First-principles data

compound  symmetry  functional  unit-cell volume (Z = 2) [Å³]
ScNaSe  P4/nmm, No. 129  r2SCAN+rVV10  159.8